Simulation summary

- Ga2Al3SiSb4 (space group C2): DFT-r2SCAN magnetic moment 0.00 μB per formula unit
- CeAg2P2 (space group P4/nmm): DFT-PBEsol (remark: another spin order may be lower) magnetic moment 0.85 μB per formula unit
- TaMnAl2 (space group P4mm): DFT-r2SCAN magnetic moment 0.00 μB per formula unit
- Cu3NbPdTe4 (space group P-43m): DFT-r2SCAN magnetic moment 0.00 μB per formula unit
- In4Sn3O12 (space group P-1): r2SCAN+rVV10 magnetic moment 0.00 μB per formula unit
- Cs2GeTe3O12 (space group R-3m): DFT-r2SCAN magnetic moment 0.00 μB per formula unit
- Rh7Co (space group Fm-3m): mBEEF (remark: not the ground state) magnetic moment 3.96 μB per formula unit
- BaCo4Sb12 (space group Im-3): DFT-r2SCAN magnetic moment 2.00 μB per formula unit
- orthorhombic perovskite TbCoO3: DFT-PBEsol (remark: other calculations of this phase find no net moment) magnetic moment 6.82 μB per formula unit
- Zr8C7Sb2 (space group P-3m1): DFT-PBEsol magnetic moment 0.00 μB per formula unit
- apatite-type Pb3Y2Si3O12: DFT-r2SCAN magnetic moment 0.00 μB per formula unit
- L21 VNi2Sn: WC (remark: other calculations of this phase find no net moment) magnetic moment 0.63 μB per formula unit
- CrMoF7 (space group P-1): HSE06+D3 (remark: the magnetic order is undecided) magnetic moment 0.00 μB per formula unit
- YBO3 (space group Cmcm): DFT-r2SCAN magnetic moment 0.00 μB per formula unit
- EuLaPd2Sb2 (space group P-3m1): PBEsol+U (remark: another spin order may be lower) magnetic moment 6.99 μB per formula unit
- Hf2Rh3Si2 (space group Pbam): DFT-PBE magnetic moment 0.00 μB per formula unit
- NpTaO4 (space group P2/c): r2SCAN+U magnetic moment 0.00 μB per formula unit
- V2AlGaO6 (space group R3): DFT-r2SCAN magnetic moment 4.0 μB per formula unit
- Tl4(CO3)Cl2 (space group Amm2): r2SCAN+rVV10 magnetic moment 0.00 μB per formula unit
- MnSiO3 (space group C2/c): DFT-HSE06 magnetic moment 0.00 μB per formula unit
- CuCdAlS3 (space group C222): DFT-HSE06 magnetic moment 0.00 μB per formula unit
- Ta2Co3Ru (space group R-3m): DFT-PBEsol (remark: doubtful) magnetic moment 0.45 μB per formula unit
- PtFe3 (space group R-3m): HSE12s magnetic moment 10.43 μB per formula unit
- Ca2CuO3 (space group Immm): RPBE (remark: in its own antiferromagnetic order) magnetic moment 0.00 μB per formula unit
- NH3 phase I: DFT-r2SCAN magnetic moment 0.00 μB per formula unit
- AlFe3Co2Ni2 (space group I4mm): DFT-PBE (remark: another spin order may be lower) magnetic moment 12.03 μB per formula unit
- spinel CdCr2S4 (space group Fd-3m): r2SCAN+rVV10 magnetic moment 6.00 μB per formula unit
- CuNb7S16 (space group P2/c): optB88-vdW magnetic moment 0.00 μB per formula unit
- Zr3VRu4 (space group Im-3m): HISS (remark: another spin order may be lower) magnetic moment 2.09 μB per formula unit
- YCBr (space group C2/m): r2SCAN+D4 magnetic moment 0.00 μB per formula unit
- CdZn7O8 (space group P3m1): DFT-r2SCAN magnetic moment 0.00 μB per formula unit
- cubic BaTiO3 (space group Pm-3m): DFT-HSE06 magnetic moment 0.00 μB per formula unit